Calculated properties

Crystal & Symmetry & Functional & Result \\
\hline
tetragonal GaCo$_{9}$Sc$_{2}$ & #123 & BEEF-vdW & volume of the conventional unit cell (12 atoms) 151.1 Å³ \\
AuIn & I41/amd & r2SCAN-L & unit-cell volume (Z = 4) 168.7 Å³ \\